Computed values

We ran r²SCAN+rVV10 on Sn4Bi (P21/c) and found that its Fermi-level density of states is 0.48 per eV per atom.

When ZrCoGe (P4/nmm) is calculated with PET-OMat-S (machine-learned potential), the ΔHf is -0.7 eV atom⁻¹.

We ran r²SCAN+rVV10 with HSE06 band edges on Se on Ge's site in Ge3SeS2 (P21/m) (site 2e at 0.34 0.25 0.83) (remark: further charges may be stable) and found that its (0/-2) level relative to the valence band maximum is 0.24 eV and its (0/-2) level's depth below the conduction band minimum is 0.66 eV.

We ran r²SCAN+rVV10 on Bi2TeO6(010) [Cmce]/Rb2S3(010) [Cmc21] and found that its interfacial work of separation is 0.784 J/m2, its closest atomic contact across the interface is 2.69 Å and its interfacial dipole energy is 2.40 eV.